Simulation summary

Compound & Space group & Case & Method & Remark & Result \\
\hline
InBiO$_{2}$ & P6$_{3}$/mmc, no. 194 & (10$\bar{1}$0)-oriented surface, top layer BiO$_{2}$, then 2 In & r²SCAN & - & surface formation energy 0.72 J/m² \\
natrotantite (Ta$_{4}$Na$_{2}$O$_{11}$) & - & Ta self-interstitial (Ta$_{i}$), in the growth that favours it most & r²SCAN with HSE06 band edges & further charges may be stable & formation energy (charge +5, Fermi level at VBM) -14.91 eV; formation energy (charge +4, Fermi level at VBM) -11.19 eV; formation energy (charge +3, Fermi level at VBM) -7.54 eV; formation energy (charge +2, Fermi level at VBM) -3.44 eV \\
MgTiNi2Sb2 & I-42d, No. 122 & n-type conduction & r²SCAN+SOC & The undoped crystal's own electrons and holes change the coefficient by 10 μV/K or more up to 10¹⁹ per cm³ at 600 K and up to 10²⁰ at 900 K, and the second set's often at heavier doping and lower temperature too. Those values, of which some even have their sign reversed, hang on the gap, and on giving electrons and holes the same relaxation time. HSE06 gives these bands a gap of 0.54 eV & Seebeck coefficient at 300 K and a carrier concentration of 1e+18 cm⁻³ -589 uV/K; Seebeck coefficient at 300 K and a carrier concentration of 1e+19 cm⁻³ -392 uV/K; Seebeck coefficient at 300 K and a carrier concentration of 1e+20 cm⁻³ -203 uV/K; Seebeck coefficient at 300 K and a carrier concentration of 1e+21 cm⁻³ -70 uV/K \\
Pb$_{4}$SnS$_{2}$Se$_{3}$ & Imm2, no. 44 & - & GGA-PBEsol & doubtful: the cell and its end members may not have kept one structure & Pb$_{5}$S$_{2}$Se$_{3}$–Sn$_{5}$S$_{2}$Se$_{3}$ mixing energy (Immm endmembers as reference) 4.973 meV atom⁻¹ \\
ScBiS$_{3}$ & P2$_{1}$/m, no. 11 & at 300 K & r²SCAN+rVV10 & - & median speed of heat-carrying phonons along the lowest-κ direction 1.2 km s⁻¹; median relaxation time τ of the heat carriers in the most thermally resistive direction 20 ps \\
ZnBa$_{2}$AsSb & P2$_{1}$/m, no. 11 & - & r²SCAN+D4 & - & ΔH$_{f}$ -1.08 eV atom⁻¹ \\
Pa$_{2}$Cs$_{2}$S$_{5}$ & Cmce, no. 64 & - & r²SCAN+rVV10 & - & electron density-of-states effective mass 8.4 m₀; N$_{c}$ at 300 K 6.1e+20 cm⁻³; energy distance to the next-lowest conduction band with the same spin orientation 0.00 eV; energy of the opposite-spin conduction band minimum above the CBM 0.01 eV; m$_{h}$ 4.6 m₀; m$_{dh}$* 2.8 m₀ \\
LaAs & Pm$\bar{3}$m, no. 221 & - & r²SCAN+rVV10 & - & ε$_{1}$ at 633 nm 13; optical dielectric constant (imaginary part, 633 nm) 4.1 \\